First-principles data

- Ba2ZnB6O12 (space group P-1, #2), holes: HSE06 + spin-orbit coupling 900 K Seebeck coefficient when doped to 1e+18 carriers per cubic centimeter 715 μV/K, 900 K Seebeck coefficient when doped to 1e+19 carriers per cubic centimeter 517 μV/K, 900 K Seebeck coefficient when doped to 1e+20 carriers per cubic centimeter 317 μV/K, 900 K Seebeck coefficient when doped to 1e+21 carriers per cubic centimeter 111 μV/K
- amorphous Si79Zr21 oxynitride with 50% N: r2SCAN (remark: a learned potential made the glass) static dielectric constant 9.727